Calculated properties

| formula | space group | method | result | experiment |
|---|---|---|---|---|
| tetragonal Ni(VO)2(PO4)2·4H2O | I4/m, tetragonal | r2SCAN+U | J_s 0.18 T | - |
| rhombohedral LiSc3Pa3S8 | R-3m, rhombohedral | DFT (r2SCAN) | J_s 0.14 T; spin polarisation at the Fermi level 13 % | - |
| monoclinic YCrF6 | C2/m, monoclinic | r2SCAN+U+rVV10 | J_s 0.34 T | - |
| triclinic Co2Mn3Fe(PO4)6 | P1, triclinic | r2SCAN+U | J_s 0.14 T | - |
| rhombohedral Cu3ZnF7 | R3m, rhombohedral | DFT (r2SCAN) | J_s 0.15 T; spin polarisation at the Fermi level -100 % | - |
| tetragonal FeCoNi6 | P4/mmm, tetragonal | DFT (r2SCAN) | J_s 1.28 T; spin polarisation at the Fermi level -69 % | - |
| tetragonal Ce5Ga3 | I4/mcm, tetragonal | DFT (r2SCAN) | J_s 0.35 T | - |
| orthorhombic CsGdCoO3 | Cmcm, orthorhombic | r2SCAN+U | J_s 0.42 T | - |
| ScHf2Ni9 | R-3m | DFT (r2SCAN) | J_s 0.053 T; spin polarisation at the Fermi level -45 % | - |
| Sc3Al4 | Immm | DFT (r2SCAN) | J_s 0.084 T; spin polarisation at the Fermi level 20 % | - |
| C16H38Cl2CuN6O8 | P-1 | r2SCAN+rVV10 | J_s 0.020 T | - |
| Tl2CeU2Se6 | C2/m | r2SCAN+rVV10 | J_s 0.20 T; spin polarisation at the Fermi level 100 % | - |
| MnV2O4 | I41/a | r2SCAN+U | J_s 0.15 T | MnV2O4 (spinel, Fd-3m): saturation moment per atom = 0.293 μB |
| ZrFe5Al7 | Imm2 | DFT (r2SCAN) | J_s 0.65 T; spin polarisation at the Fermi level -16 % | - |
| NbV5Mn6 | Cmmm | DFT (r2SCAN) | J_s 0.15 T; spin polarisation at the Fermi level 12 % | - |
| triclinic Ba4Sr5Ca3 | P-1, triclinic | DFT (r2SCAN) | J_s 0.005 T; spin polarisation at the Fermi level -9 % | - |
| trigonal TiTaC | P3m1, trigonal | DFT (r2SCAN) | J_s 0.15 T; spin polarisation at the Fermi level -36 % | - |
| triclinic CsCrNpS4 | P-1, triclinic | r2SCAN+rVV10 | J_s 0.37 T | - |
| tetragonal CrFe2Ni9 | P4/mmm, tetragonal | DFT (r2SCAN) | J_s 1.33 T; spin polarisation at the Fermi level 13 % | - |
| orthorhombic La2US5 | Pnma, orthorhombic | DFT (r2SCAN) | J_s 0.12 T | - |
| hexagonal V2Ni3Ge | P63/mmc, hexagonal | DFT (r2SCAN) | J_s 0.65 T; spin polarisation at the Fermi level 5 % | - |
| cubic MnNiPtCu | F-43m, cubic | DFT (r2SCAN) | J_s 1.05 T; spin polarisation at the Fermi level -21 % | - |
| trigonal K3ThU2O9 | P3m1, trigonal | r2SCAN+U | J_s 0.047 T | - |
| triclinic C18H20N4NiO6 | P-1, triclinic | r2SCAN+rVV10 | J_s 0.054 T | - |